formula	symmetry	theory	result
InCoFeTi	F-43m	PBEsol	unit cell volume 212.8 Å³; number of atoms in the cell 16
NpInBaBr6	P-31c	r2SCAN+U	unit cell volume 744.3 Å³; number of formula units Z 2; volume per atom 41.35 Å³
Ru3Ti4	R-3	PET-OMat-S (machine-learned potential)	unit cell volume (hexagonal axes, Z = 6) 625.1 Å³
AgBa2Ge	P2_1/m	r2SCAN	unit cell volume (Z = 2) 280.8 Å³